DFT results

| Compound | Symmetry | Method | Remark | Result |
|---|---|---|---|---|
| NbPt | Pmma | PBEsol+DMFT | - | electronic heat capacity coefficient γ 4.256 mJ/(mol K²) |
| ordered Mn3Ge0.5Si0.5 | Amm2 | r2SCAN | - | energy above hull 62 meV/atom; cohesive energy 3.65 eV/atom; states at Fermi level 0.50 per eV per atom; unenhanced Sommerfeld coefficient 4.72 mJ/(mol K²); density 6.81 g/cm³ |
| glassy indium gallium zinc tin oxide (In0.53Ga0.18Zn0.15Sn0.14O1.495) | - | r²SCAN+rVV10 | a learned potential made the glass | vibrational entropy at 300 K 2.59 k_B per atom; zero-point energy 62.9 meV/atom |
| Ga2SeS2 | Imm2 | r2SCAN | - | isochoric heat capacity (50 K) 32.5 J/(mol K); isochoric heat capacity (100 K) 66.5 J/(mol K); isochoric heat capacity (200 K) 101.5 J/(mol K); isochoric heat capacity (298 K) 113.0 J/(mol K); isochoric heat capacity (600 K) 121.5 J/(mol K); isochoric heat capacity (1000 K) 123.5 J/(mol K) |